Within DFT-r2SCAN, Ba3Ir2O7 (space group I4/mmm) is found to have a Curie Weiss temperature of 149 K.
Within r2SCAN+U, LiWMoO3(PO4)2 (space group Cm) is found to have a Curie Weiss temperature of -7.9 K.